- CoSnNb2O8 [Pmna]: a learned potential, harmonic, on a structure that the potential relaxed and DFT didn't upper-to-lower edge frequency ratio of the lowest phonon band gap (machine-learning potential, 1 if no gap) 1, zero-point vibrational energy (ZPVE) from a machine-learning interatomic potential 70.3 meV/atom, MLIP vibrational entropy S_vib at 298 K 216 J/(mol K)